CaFe2O4-type MgAl2O4 by r2SCAN → u_rms(Mg) along a at 298 K 0.083 Å, rms displacement of Mg along the b axis at 298 K 0.073 Å, square root of the c-axis mean-square displacement (MSD) of Mg at 298 K 0.081 Å, u_rms(Al) along a at 298 K 0.059 Å, rms displacement of Al along the b axis at 298 K 0.053 Å, square root of the c-axis mean-square displacement (MSD) of Al at 298 K 0.053 Å
BaNiP2O7 (#2) by r²SCAN+U → u_rms(P) along a at 298 K 0.072 Å, rms displacement of P along the b axis at 298 K 0.088 Å, square root of the c-axis mean-square displacement (MSD) of P at 298 K 0.073 Å, u_rms(O) along a at 298 K 0.096 Å, rms displacement of O along the b axis at 298 K 0.111 Å, square root of the c-axis mean-square displacement (MSD) of O at 298 K 0.093 Å
Ho3GaO6 (Cmc21) by r2SCAN → u_rms(O) along a at 298 K 0.077 Å, rms displacement of O along the b axis at 298 K 0.075 Å, square root of the c-axis mean-square displacement (MSD) of O at 298 K 0.072 Å
Bi2TiO5 (Cmc21) by r2SCAN → u_rms(O) along a at 298 K 0.121 Å, rms displacement of O along the b axis at 298 K 0.114 Å, square root of the c-axis mean-square displacement (MSD) of O at 298 K 0.116 Å
double half-Heusler Ti2Ni2InSb by r2SCAN → square root of the c-axis mean-square displacement (MSD) of Sb at 298 K 0.066 Å, u_rms of Sb perpendicular to c at 298 K 0.065 Å
orthorhombic perovskite GdGaO3 by r2SCAN → u_rms(Gd) along a at 298 K 0.064 Å, rms displacement of Gd along the b axis at 298 K 0.066 Å, square root of the c-axis mean-square displacement (MSD) of Gd at 298 K 0.067 Å, u_rms(Ga) along a at 298 K 0.061 Å, rms displacement of Ga along the b axis at 298 K 0.058 Å, square root of the c-axis mean-square displacement (MSD) of Ga at 298 K 0.060 Å
Cs2Al2Sb2O7 (P-3m1) by r2SCAN → square root of the c-axis mean-square displacement (MSD) of Cs at 298 K 0.138 Å, u_rms of Cs perpendicular to c at 298 K 0.116 Å, square root of the c-axis mean-square displacement (MSD) of Al at 298 K 0.122 Å, u_rms of Al perpendicular to c at 298 K 0.081 Å, square root of the c-axis mean-square displacement (MSD) of Sb at 298 K 0.108 Å, u_rms of Sb perpendicular to c at 298 K 0.094 Å
C2H12ClNNa2O8P2 (P21/m) by r²SCAN+rVV10 → u_rms(Na) along a at 298 K 0.130 Å, rms displacement of Na along the b axis at 298 K 0.131 Å, square root of the c-axis mean-square displacement (MSD) of Na at 298 K 0.138 Å, u_rms(C) along a at 298 K 0.137 Å, rms displacement of C along the b axis at 298 K 0.132 Å, square root of the c-axis mean-square displacement (MSD) of C at 298 K 0.104 Å